Computed values

* Be3Mn4Si3O12S (P-43n): hybrid DFT (HSE06) high-frequency dielectric constant 2.97, refractive index 1.72, Δn 0.000, reflectance R (hν < E_g) 0.071, α_e 27.0 Å³ per formula unit; vs experimental value: refractive index = 1.739 (helvine, single crystal, at 589 nm, natural mineral)
* Li2AlBS4 (I-4): WC (remark: without LO-TO splitting) highest-frequency Γ mode without LO–TO splitting 648 cm-1
* Fd-3m ZrW2(111) on R-3c NdAlO3(0001), fit 3: r2SCAN+rVV10 with HSE06 band edges (remark: this method failed a lab check: a barrier's change between two metals on one substrate; 4f levels left out) n-type Schottky barrier 1.62 eV, p-type Schottky barrier 4.06 eV
* Y5Mg4Ga (P4/mmm): DFT (r2SCAN) real relative permittivity (n² − k²) at 633 nm -1.8, imaginary permittivity ε″ at 633 nm 17